## Zr₂InS₄ (P2/m)
r2SCAN meta-GGA results
a: 6.309 Å
unit-cell edge length b: 3.633 Å
lattice parameter c: 7.869 Å